Simulation summary

We ran r²SCAN+rVV10 on WSe5 (space group R3m) and found that its cell volume (hexagonal axes) is 402.3 Å³ and its number of atoms in the cell is 18.

We ran GGA-PBEsol on fcc gold and found that its cell volume (4 atoms) is 69.03 Å³.

When AgHg2GaTe4 (space group I-4) is calculated with HSE06, the volume of the conventional unit cell (16 atoms) is 527.8 Å³.

When CoPt2Cu4 (space group Immm) is calculated with EAM (force field), the unit cell volume is 167.7 Å³ and the number of atoms in the cell is 14.

We ran r²SCAN+rVV10 on PbThF6 (space group P-62c) and found that its unit cell volume (Z = 2) is 253.1 Å³ and its volume per atom is 15.82 Å³.

We ran GGA-PBEsol on Mg4AsPN6 (space group Cm) and found that its unit cell volume is 274.3 Å³ and its number of atoms in the cell is 24.

When Ni3AlZn2Ga (space group C2/m) is calculated with PET-OMAD-S (machine-learned potential), the cell volume (14 atoms) is 181.0 Å³ and the volume per atom is 12.93 Å³.

We ran PET-OMat-S (machine-learned potential) on Pb3CGe2 (space group I-4m2) and found that its unit cell volume is 340.1 Å³ and its number of formula units Z is 2.

When Pb2NCl (space group R-3m) is calculated with PET-OMAD-S (machine-learned potential), the volume of the unit cell (hexagonal axes) is 264.6 Å³ and the number of formula units Z is 3.

When Pt2Cd2TlIn (space group P-4m2) is calculated with GGA-PBE, the unit cell volume is 137.9 Å³ and the number of formula units Z is 1.

When TaNbFe (space group Imma) is calculated with GGA-PBEsol, the cell volume V (Z = 4) is 182.8 Å³ and the volume per atom is 15.23 Å³.

We ran PET-MAD-S 1.6 (machine-learned potential) on BAl3Sb4 (space group Pmm2) and found that its cell volume is 209.2 Å³ and its number of formula units Z is 1.

We ran r²SCAN on AgNi4Sn (space group F-43m) and found that its unit-cell volume is 315.1 Å³ and its number of formula units Z is 4.

When ordered LuSe0.75S0.25 (space group Pm-3m) is calculated with GGA-PBEsol, the unit cell volume is 165.8 Å³ and the number of atoms in the cell is 8.

We ran LDA on MgV2S6 (space group C2/m) and found that its conventional cell volume (Z = 2) is 384.4 Å³ and its volume per atom is 21.36 Å³.

We ran GGA-PBEsol on Y6P3TeSe2 (space group C2/m) and found that its conventional cell volume (Z = 2) is 561.3 Å³.

We ran r²SCAN on Lu2AgNbO6 (space group Pnnm) and found that its unit cell volume is 268.6 Å³ and its number of atoms in the cell is 20.

When Ga2Al2TeSe5 (space group P1) is calculated with HSE06, the unit cell volume is 262.7 Å³, the number of formula units Z is 1 and the volume per atom is 26.27 Å³.

We ran r²SCAN on Lu2Ir3Si5 (space group Ibam) and found that its unit cell volume is 645.2 Å³, its number of formula units Z is 4 and its volume per atom is 16.13 Å³.

When Ba2MgH6 (space group P-3m1) is calculated with HSE06, the volume of the unit cell is 126.2 Å³ and the number of formula units Z is 1.

When 3R-molybdenum(IV) sulfide is calculated with PET-OMat-S+D3(BJ) (machine-learned potential), the cell volume (hexagonal axes) is 157.1 Å³ and the number of atoms in the cell is 9.

When AgBiCr2O8 (space group I-4) is calculated with GGA-PBEsol, the cell volume V (Z = 2) is 293.4 Å³.

When ordered Sn0.375Si0.625 (space group Cmm2) is calculated with PET-OMat-S (machine-learned potential), the cell volume V (16 atoms) is 410.6 Å³.

When Ga2B4As3Sb3 (space group P3m1) is calculated with PET-MAD-S 1.6 (machine-learned potential), the conventional cell volume (12 atoms) is 225.7 Å³.

When SrAlSn3 (space group I4mm) is calculated with GGA-PBEsol, the volume of the conventional unit cell (10 atoms) is 280.5 Å³.

When In2GaAlP4 (space group R3m) is calculated with r²SCAN, the volume of the unit cell (hexagonal axes) is 551.5 Å³, the number of formula units Z is 3 and the volume per atom is 22.98 Å³.

When VCoRhZn (space group F-43m) is calculated with r²SCAN, the volume of the conventional unit cell (16 atoms) is 202.2 Å³.

We ran r²SCAN on Y2PtO5 (space group Cc) and found that its cell volume (32 atoms) is 416.3 Å³ and its volume per atom is 13.01 Å³.

We ran r²SCAN on Pd6CdSb (space group P4/mmm) and found that its unit-cell volume is 128.6 Å³, its number of formula units Z is 1 and its volume per atom is 16.07 Å³.

When scheelite-type strontium chromate(VI) is calculated with r²SCAN+rVV10, the conventional cell volume (24 atoms) is 326.6 Å³ and the volume per atom is 13.61 Å³.

We ran r²SCAN+D3(BJ) on bismuth antimonate (BiSbO4) (space group Cm) and found that its volume of the unit cell (12 atoms) is 178.3 Å³ and its volume per atom is 14.86 Å³.

When perovskite NaOsO3 is calculated with rev-vdW-DF2, the cell volume (Z = 4) is 217.6 Å³.